{"compound": "SrPuIrO6", "space_group": "P-31c", "method": "r2SCAN+U", "unit cell volume (Z = 2) [Å³]": 273.4}
{"compound": "Au4Cu2Zn3", "space_group": "C2/m", "method": "vdW-DF3-opt1", "volume of the conventional unit cell [Å³]": 267.2, "number of formula units Z": 2, "volume per atom [Å³]": 14.85}
{"compound": "HfAuPtZn", "space_group": "F-43m", "method": "r2SCAN+SOC", "unit cell volume [Å³]": 269.2, "number of atoms in the cell": 16, "volume per atom [Å³]": 16.83}
{"compound": "Y2RhSi2", "space_group": "C2/m", "method": "PET-MAD-S 1.6 (machine-learned potential)", "unit cell volume (20 atoms) [Å³]": 395.0}
{"compound": "InGa2Al2P5", "space_group": "Cm", "method": "DFT (PBE)", "unit cell volume [Å³]": 437.1, "number of atoms in the cell": 20}
{"compound": "Mg2NiAg", "space_group": "Fm-3m", "method": "EAM (force field)", "conventional cell volume [Å³]": 293.2, "number of formula units Z": 4}
{"compound": "Ag3Al", "space_group": "C2/c", "method": "DFT (PBEsol)", "volume of the unit cell [Å³]": 260.4, "number of formula units Z": 4}
{"compound": "GaSbSe4", "space_group": "P-42c", "method": "r2SCAN+D3(BJ)", "conventional cell volume (Z = 2) [Å³]": 375.7, "volume per atom [Å³]": 31.30}
{"compound": "IrNiCu", "space_group": "I4mm", "method": "DFT-LDA", "conventional cell volume [Å³]": 70.43, "number of formula units Z": 2, "volume per atom [Å³]": 11.74}
{"compound": "In3ScO6", "space_group": "R3", "method": "PET-MAD-S 1.6 (machine-learned potential)", "conventional cell volume (hexagonal axes, Z = 3) [Å³]": 374.3}
{"compound": "PdCoOSe", "space_group": "R3m", "method": "SevenNet-l3i5 (machine-learned potential)", "cell volume (hexagonal axes, 12 atoms) [Å³]": 185.2}
{"compound": "CdZn3S4", "space_group": "P4mm", "method": "DFT-LDA", "unit cell volume [Å³]": 159.7, "number of formula units Z": 1}